DFT results

We ran DFT-r2SCAN on a neutral Ru vacancy in Ca2RuO4 [P21/c] (Ru-rich) and found that its formation energy before relaxation is 5.81 eV and its change in total magnetic moment is 2 μB.
When triclinic CsY10C4I18 [P-1, triclinic] is calculated with r2SCAN+rVV10 shifted to the HSE06 gap, the refractive index in the long-wavelength limit is 2.43, the ε_∞ is 5.90, the index of refraction at 589 nm is 2.59 and the Δn(λ → ∞) is 0.167.
We ran DFT-r2SCAN on orthorhombic CaRh2In5 [Immm, orthorhombic] and found that its wavelength at the reflectance minimum is 410 nm and its reflectance at the local minimum of the reflection spectrum is 43 %.
When RbMgScBr6 [P-31c] is calculated with r2SCAN+rVV10, the Sc–Br nearest-neighbor distance is 2.65 Å, the Mg–Br nearest-neighbor distance is 2.67 Å and the Rb–Br nearest-neighbor distance is 3.37 Å.
We ran DFT-HSE06 on tetragonal Li2CdI4 [I-42m, tetragonal] and found that its calculated density is 3.935 g/cm^3, its mean nearest-neighbour (NN) spacing is 2.784 Å, its unit cell dimension a is 6.518 Å, its c-axis length is 12.59 Å and its average nearest-neighbor distance at the 4-coordinate Li site is 2.779 Å.
We ran DFT-r2SCAN on rhombohedral Y8C3Se3S [R-3m, rhombohedral] and found that its interband imaginary permittivity ε″ at 3 eV is 5.8 and its interband imaginary permittivity ε″ at 5 eV is 7.3.
We ran r2SCAN+rVV10 on LiBiTeI2 [P3m1] and found that its theoretical min. direct gap is 1.51 eV.
When orthorhombic Y5Rh2In4 (100) [Pbam, orthorhombic] (top layer Y, then In, Rh, Y, Rh, In, Y, In and Y) is calculated with DFT-r2SCAN, the workfunction is 3.41 eV.
When Cr3(PO4)4 [Cccm] is calculated with r2SCAN+U+rVV10, the D(E_F) is 0.31 per eV per atom.
We ran PET-OMAD-S+D3(BJ) (machine-learned potential) on MgZn5S6 [C222] (-3% uniaxial strain along [001]) and found that its E_strained − E_unstrained is 2.440 meV atom⁻¹ and its uniaxial normal stress (compression negative) is -1.326 GPa.
We ran r2SCAN with spin–orbit coupling on tetragonal ordered ZnGe0.5Si0.5P2 [I-4, tetragonal] and found that its intrinsic electrical conductivity in the a direction divided by the relaxation time at 900 K is 0.0013 ×10¹⁸ per Ω m s and its intrinsic c-axis conductivity normalised by the relaxation time τ at 900 K is 0.0018 ×10¹⁸ per Ω m s.
When Ca3NSb [Pm-3m] (at 1.5 GPa) is calculated with HSE06@PBE, the theoretical minimum direct band gap is 1.290 eV.